First-principles data

formula & symmetry & method & result \\
\hline
B1 silicon carbide & - & PET-OMAD-S (machine-learned potential) & volume of the unit cell 65.78 Å³; number of formula units Z 4; volume per atom 8.223 Å³ \\
InCsSeTe & Fmmm & PBE & volume of the unit cell 1240 Å³; number of formula units Z 8 \\